Within WC, Se1 Zr2 in P63/mmc is found to have a cell volume of 126.9 Å³ and a number of formula units Z of 2.
monoclinic nickel diphosphide was studied in DFT (r2SCAN), where its cell volume (12 atoms) equals 176.4 Å³ and its volume per atom equals 14.70 Å³.
Nb1 W4 in I4/m was studied in r2SCAN+SOC, where its cell volume (10 atoms) equals 162.7 Å³.
Within DFT (r2SCAN), RbBrO4 in Pnma is found to have a cell volume of 433.9 Å³, a number of atoms in the cell of 24 and a volume per atom of 18.08 Å³.
Within HISS, As1 C1 Sc2 in P63/mmc is found to have a cell volume (Z = 2) of 129.0 Å³ and a volume per atom of 16.13 Å³.
Within r2SCAN+rVV10, Sn1 Te3 Th1 in Pnma is found to have a cell volume of 781.6 Å³, a number of atoms in the cell of 20 and a volume per atom of 39.08 Å³.
Within EAM (force field), Au3 Co2 Ti3 in P-62m is found to have a cell volume (8 atoms) of 129.9 Å³.
Bi1 Fe2 O6 Ru1 in R3 was studied in DFT (PBEsol) (remark: not the ground state), where its cell volume (hexagonal axes) equals 331.9 Å³ and its number of atoms in the cell equals 30.
Within DFT (r2SCAN), Co1 Ta1 Te3 in P21/m is found to have a cell volume of 273.5 Å³, a number of atoms in the cell of 10 and a volume per atom of 27.35 Å³.
La3Bi5O12 in C2/m was studied in DFT (r2SCAN), where its cell volume (Z = 2) equals 721.2 Å³.
B1 lanthanum monoarsenide was studied in DFT (PBEsol), where its cell volume (Z = 4) equals 228.1 Å³.
Within DFT-LDA, Mg1 N2 Zr1 in I41/amd is found to have a cell volume (Z = 4) of 176.3 Å³.
Within PET-MAD-S 1.6 (machine-learned potential), rock-salt barium monotelluride is found to have a cell volume of 349.4 Å³ and a number of atoms in the cell of 8.
Within hybrid DFT (HSE06), Mn2Fe2Co2SnSi in P-4m2 (remark: doubtful) is found to have a cell volume of 111.0 Å³, a number of atoms in the cell of 8 and a volume per atom of 13.88 Å³.
HgTe in P63/mmc was studied in DFT (r2SCAN) (remark: doubtful: it relaxed to a cell whose proportions differ from the given one's by over 8%), where its cell volume equals 146.2 Å³, its number of formula units Z equals 2 and its volume per atom equals 36.54 Å³.
Within DFT (r2SCAN), VRh in P4/mmm is found to have a cell volume of 26.80 Å³, a number of formula units Z of 1 and a volume per atom of 13.40 Å³.